HfₓW₁₋ₓSe₂ (x = 0.857) [P3̄m1, #164], disordered solid solution | r2SCAN+rVV10 | mean magnitude of ms(W) inside atomic spheres 0.45 μ_B
Ni₀.₆₆₇Mn₂.₃₃₃V₂O₈ [Cmce, #64], disordered solid solution | r2SCAN+U | mean magnitude of ms(Mn) inside atomic spheres 4.12 μ_B | mean magnitude of ms(Ni) inside atomic spheres 1.69 μ_B